{"compound": "LaPt2Cu2", "space_group": "P4/mmm", "method": "DFT (PBEsol)", "remark": "without LO-TO splitting", "highest Γ-point phonon frequency [cm^-1]": 248}
{"compound": "Fm-3m Co2MnAl(110) on F-43m BAs(110)", "method": "r²SCAN+rVV10", "minimum interfacial distance [Å]": 1.95, "dipole-induced potential shift at the interface [eV]": -0.23}
{"compound": "h-InYO3", "system": "oxygen-site fluorine (F_O), 6c site at fractional coordinates (0.31, 0, 0.1), growth optimized for forming this defect", "method": "r²SCAN with HSE06 band edges", "E_form (E_F at midgap) [eV]": -0.78}
{"compound": "ordered SrSe0.25S0.75", "space_group": "No. 12", "system": "sulfur-site nitrogen (N_S), 4i, frac. coords. 0.25 0 0.75, growth conditions minimizing the defect's E_form", "method": "r²SCAN+rVV10 with HSE06 band edges", "remark": "further charges may be stable", "defect formation energy ΔH_D,q (q = +2, E_F = E_V) [eV]": 0.26, "defect formation energy ΔH_D,q (q = +1, E_F = E_V) [eV]": 0.87, "defect formation energy ΔH_D,q (q = 0, E_F = E_V) [eV]": 1.42, "defect formation energy ΔH_D,q (q = -1, E_F = E_V) [eV]": 3.04}
{"compound": "InCaO6I", "space_group": "No. 149", "method": "GAM", "lowest optical phonon frequency at Γ (imaginary shown as negative) [cm^-1]": 101.1, "mean high-frequency relative permittivity": 3.455, "long-wavelength index of refraction (isotropic average)": 1.859, "Δn (n_e − n_o)": -0.161}
{"compound": "Sb2SeS2", "space_group": "No. 166", "method": "r²SCAN and r²SCAN+rVV10", "highest polar longitudinal optical phonon frequency [cm^-1]": 258}
{"compound": "AgHg2Br5", "space_group": "Cm", "method": "r²SCAN+rVV10 shifted to the HSE06 gap", "calculated absorption onset relative to the band gap [eV]": 0.56, "threshold energy for direct absorption of 10 per micrometer [eV]": 3.17, "α_dir(589 nm) [per μm]": 0.00, "ideal PCE at 0.5 μm absorber thickness (direct transitions only) [%]": 9.4}
{"compound": "Pu2CrRb3Se6", "space_group": "No. 12", "method": "r²SCAN+rVV10", "conduction-band effective mass [mₑ]": 2.50}
{"compound": "Cu16ZnGa15Se16S15I", "space_group": "P1", "method": "r²SCANh", "heat of formation [eV/atom]": -0.67}
{"compound": "tetragonal Ta4N5(001) grown on hexagonal MnTe(11-20)", "method": "r²SCAN+rVV10", "minimum interfacial distance [Å]": 2.15, "dipole-induced potential shift at the interface [eV]": -1.65}
{"compound": "CuFeCrO4", "space_group": "P4122", "method": "r²SCAN+U", "dE_g/dP [meV/GPa]": 9.0, "calculated volumetric deformation potential of the energy gap [eV]": -1.53, "calculated hydrostatic deformation potential of the lowest direct gap (dE/d ln V) [eV]": -1.38, "d ln M/d ln V": 0.10, "inverse volume compressibility [GPa]": 170}
{"compound": "PtZnBa3O6", "space_group": "No. 167", "method": "DFT (r2SCAN)", "highest polar longitudinal optical phonon frequency [cm^-1]": 609}
{"compound": "Sr2Pd3Bi3", "space_group": "Immm", "method": "r²SCAN+rVV10", "reflectivity for light of wavelength 450 nm [%]": 47, "reflectivity for light of wavelength 550 nm [%]": 43, "reflectivity for light of wavelength 633 nm [%]": 46, "reflectivity for light of wavelength 650 nm [%]": 46}
{"compound": "ordered Mg0.5Cd0.5Y3Al2", "space_group": "No. 123", "system": "1/1 superlattice", "method": "DFT (PBEsol)", "bulk modulus B [GPa]": 62}
{"compound": "Co2SbTe2", "space_group": "No. 194", "method": "r²SCAN+rVV10", "DOS at E_F with SOC [per eV per atom]": 0.51}
{"compound": "TiCa7N6", "space_group": "No. 72", "method": "DFT (r2SCAN)", "Bader partial charge averaged over Ca sites [e]": 1.41, "Bader partial charge averaged over Ti sites [e]": 1.90, "Bader partial charge averaged over N sites [e]": -1.96}
{"compound": "KBS4O14", "space_group": "No. 9", "method": "DFT (r2SCAN)", "electron effective mass for density of states calculations [mₑ]": 0.77, "effective density of states in the conduction band at room temperature [per cm³]": 1.7e+19, "energy separation between the two lowest conduction bands [eV]": 0.34, "density-of-states mass m_d* for holes [mₑ]": 21, "effective density of states for holes at room temperature [per cm³]": 2.4e+21, "energy spacing of the two uppermost valence bands [eV]": 0.00}
{"compound": "Rh6SrSiAs3", "space_group": "No. 187", "method": "DFT (r2SCAN)", "real permittivity ε′ at 633 nm": 2.8, "imaginary part of the dielectric constant at a wavelength of 633 nm": 21}
{"compound": "LaGa3B4O12", "space_group": "No. 155", "method": "DFT (r2SCAN)", "max. longitudinal piezo coefficient e [C m⁻²]": 1.04, "maximum longitudinal piezoelectric coefficient d_33* [pC/N]": 9.5, "maximum shear piezoelectric coefficient d [pC/N]": 20.5, "absolute value of the hydrostatic piezoelectric modulus d_h [pC/N]": 0.0, "longitudinal g_max [mV m/N]": 75.5, "(k_t²)_max [%]": 3.0}
{"compound": "Ti2S3", "space_group": "No. 148", "system": "uniaxial strain ∥ [11-20]: -1.5%", "method": "DFT (r2SCAN)", "D(E) averaged from about 0.2 eV below to about 0.2 eV above E_F [states/eV per atom]": 0.576, "strain-induced change in total energy [meV/atom]": 1.745, "uniaxial stress σ (positive in tension) [GPa]": -2.213}
{"compound": "PtMg2LaSi", "space_group": "No. 107", "method": "DFT (r2SCAN)", "stiffness coefficient c11 [GPa]": 135, "stiffness coefficient c12 [GPa]": 35.7, "stiffness coefficient c13 [GPa]": 60.1, "stiffness coefficient c33 [GPa]": 134, "stiffness coefficient c44 [GPa]": 31.8, "stiffness coefficient c66 [GPa]": 41.1}
{"compound": "Zn2AuAgBa", "space_group": "No. 44", "method": "DFT (r2SCAN)", "ε_2^inter(3 eV)": 6.5, "ε_2^inter(5 eV)": 4.7}
{"compound": "Ga3Mg", "space_group": "No. 221", "system": "gallium-site silicon (Si_Ga), 1 of 24 replaced", "method": "DFT (PBEsol)", "avg. dopant–NN distance (12 neighbors) [Å]": 2.901, "relative variation of the volume per atom [%]": -0.092}
{"compound": "TaNbC2", "space_group": "R-3m", "method": "DFT (r2SCAN)", "cell volume per atom [Å³/atom]": 11.2}
{"compound": "monoclinic CaGe2O5", "method": "hybrid DFT (HSE06)", "high-frequency dielectric constant ε_∞": 3.39, "real part of the refractive index": 1.84, "birefringence": 0.053, "sub-bandgap reflectance": 0.088, "electronic polarizability α_e [Å³ per formula unit]": 9.64}
{"compound": "CeRuSi2", "space_group": "P21/m", "method": "DFT (r2SCAN)", "mean Bader basin volume V_Bader of Ce [Å³]": 20.3, "mean Bader basin volume V_Bader of Ru [Å³]": 19.9, "mean Bader basin volume V_Bader of Si [Å³]": 16.8}
{"compound": "Ni2NbTi", "space_group": "No. 59", "method": "DFT (r2SCAN)", "cell volume per atom [Å³/atom]": 13.9}
{"compound": "CuNi4Sc", "space_group": "No. 216", "system": "neutral vacancy on the copper sublattice (V_Cu), 24 atoms/cell", "method": "DFT (LDA)", "D(E) averaged from about 0.4 eV below to about 0.4 eV above E_F [states/eV per atom]": 0.974}
{"compound": "cubic ZnIn2S4", "space_group": "Fd-3m", "system": "S on In's site, in the growth that favours it most", "method": "r²SCAN with HSE06 band edges", "defect formation energy ΔH_D,q (q = +1, E_F = E_V) [eV]": 1.16, "defect formation energy ΔH_D,q (q = 0, E_F = E_V) [eV]": 2.28, "defect formation energy ΔH_D,q (q = -1, E_F = E_V) [eV]": 4.07}
{"compound": "ZrScGe4", "space_group": "No. 216", "method": "r²SCAN+SOC", "D(E) averaged from about 0.2 eV below to about 0.2 eV above E_F [states/eV per atom]": 0.813}
{"compound": "Ag4HfSc5", "space_group": "No. 123", "method": "DFT (r2SCAN)", "heat of formation [eV/atom]": -0.19}
{"compound": "WMgYNaO6", "space_group": "No. 4", "method": "DFT (r2SCAN)", "Fröhlich coupling constant α for electrons": 4.56, "binding energy of the electron polaron [meV]": 364, "mean LO phonon frequency ω_LO [meV]": 75}